{"formula": "KNbS3", "sg": "Amm2", "xc": "PET-OMAD-S (machine-learned potential)", "volume of the unit cell [Å³]": 230.2, "number of atoms in the cell": 10}